Calculated properties

La3CuN3 (P4/mmm) by r²SCAN → net magnetic moment 0.00 μB/formula unit
L12 NiPt3 (Pm-3m) by r²SCAN (remark: doubtful; other calculations of this phase find no net moment) → net magnetic moment 1.85 μB/formula unit
Li60Ta11AsO60 (C2/m) by r²SCAN → net magnetic moment 0.00 μB/formula unit
NaCuMgSiS4 (Pc) by r²SCAN → net magnetic moment 0.00 μB/formula unit